Computed values

PBEsol predicts that Pb7Se5Te2 in R-3m has a volume of the unit cell (hexagonal axes) of 1250 Å³ and a number of atoms in the cell of 42.